Computed values

Compound	Symmetry	Method	Total spin moment per formula unit [μB]
AgIrMg2	Fm-3m, No. 225	r2SCAN meta-GGA	0.00